Computed values

r²SCAN gives monoclinic ordered In$_{0.6}$Sc$_{0.4}$N [C2/m] (+2% [001] uniaxial strain) a longest Sc–neighbour distance in the first coordination sphere of 2.326 angstrom and a mean ε$_{trans}$ of -0.386 %.